With r²SCAN, we obtain for NaLa2TaO6 [P21/c] an elastic constant (C44) of 70.5 GPa, an elastic constant (C55) of 57.8 GPa, an elastic constant (C66) of 56.2 GPa, an elastic constant (C15) of -3.0 GPa, an elastic constant (C25) of -12.7 GPa and an elastic constant (C35) of 8.1 GPa. With r²SCAN, we obtain for CdSbO2I [P21/m] an energy of formation of -1.17 eV per atom. With r²SCAN, we obtain for LaZnAl2Ga [I4mm, tetragonal] a density of states within about 0.2 eV of the Fermi level of 0.276 states/eV per atom. Calculations on a HfW2(100) [Fd-3m]/GaN(11-20) [P63mc] stack with r2SCAN+rVV10 yield a shortest distance across of 2.02 Å and an interface dipole of -0.544 eV. Calculations on Mg2AgAu4Zn [P4/mmm, tetragonal] with PBEsol+SOC yield a highest phonon energy of 34 meV. With HSE06, we obtain for ordered CuAlTe0.5Se1.5 [C2, monoclinic] a theoretical band gap of 2.09 eV. With r²SCAN, we obtain for Sr5AgIn4 [P4/mmm, tetragonal] a bulk modulus of 31 GPa. With r2SCAN+rVV10, we obtain for ordered Hg0.125Cd0.875Te [F-43m, cubic] a theoretical band gap with spin-orbit coupling of 0.61 eV. With HSE06, we obtain for O on As's site next to a vacancy of Ga in zinc-blende GaAs [F-43m] a net spin moment (charge 0) of 2 μB, a net spin moment (charge -1) of 1 μB and a net spin moment (charge -2) of 0 μB. With r2SCAN+rVV10, we obtain for Li2YbGeS4 [I-42m, tetragonal] a net moment of 0.00 μB per atom. With r²SCAN, we obtain for Y2CuIn8 [P4/mmm, tetragonal] a states at the Fermi level per eV per atom of its element (Y 4d) of 0.47, a states at the Fermi level per eV per atom of its element (Cu 3d) of 0.098, a states at the Fermi level per eV per atom of its element (In 5s) of 0.090 and a states at the Fermi level per eV per atom of its element (In 5p) of 0.23. With r²SCAN, we obtain for Si4B4O7N4H2 [C2] a density of 2.12 g/cm³, an energy above competing phases of 14 meV/atom and a cohesive energy of 6.17 eV/atom. Calculations on In2SnSbTe4 [P2/m] with r2SCAN+rVV10 yield a bulk modulus of 45 GPa. With r2SCAN+U, we obtain for KCu(HSeO3)2Br [P2/c, monoclinic] a nearest neighbours (H–O) of 1.00 Å, a nearest neighbours (Se–O) of 1.70 Å, a nearest neighbours (Cu–O) of 1.97 Å, a nearest neighbours (Cu–Br) of 2.76 Å and a nearest neighbours (K–O) of 2.84 Å. With r2SCAN+U, we obtain for NaLaCoWO6 [P21, monoclinic] a rms displacement along one axis at 0 K (Na) of 0.072 Å, a rms displacement along one axis at 0 K (La) of 0.033 Å, a rms displacement along one axis at 0 K (Co) of 0.039 Å, a rms displacement along one axis at 0 K (W) of 0.027 Å and a rms displacement along one axis at 0 K (O) of 0.058 Å. With r²SCAN, we obtain for the (30-34) surface of Er5HgTl3 [P63/mcm] a surface energy of 1.10 J/m².